Simulation summary

compound & space group & functional & wavelength at the reflectance minimum [nm] & reflectance at the dip minimum [%] \\
\hline
MoIr₂Ge₃ & Pmc2₁ & DFT-r2SCAN & 470 & 41 \\
PrB₄ & P4/mbm & DFT-r2SCAN & 540 & 31 \\
Mo₄ZnGaC₂ & P6̄m2 & DFT-r2SCAN & 550 & 46 \\
CaAu₂Ge & Cmcm & DFT-r2SCAN & 630 & 43 \\